Computed values

## LaZrO2N (space group Pnma)
r²SCAN shifted to the HSE06 gap results
onset of direct absorption at 1 per μm: 3.05 eV
calculated onset above band gap: 0.21 eV
onset of direct absorption at 10 per μm: 3.78 eV
direct absorption at 589 nm: 0.00 per μm
efficiency of an ideal solar cell 0.5 μm thick by direct absorption: 4.3 %

## Ca2RhGaN (space group P4/mmm, tetragonal)
PET-OMat-S (machine-learned potential) results
formation energy: -0.58 eV per atom

## ScRuGa (space group P-62m, hexagonal)
r2SCAN results
formation energy: -0.68 eV per atom

## BiMg2AlO6 (space group R3)
HSE06 results
calculated least direct gap: 3.55 eV
density: 5.93 g/cm³
energy above competing phases: 44 meV/atom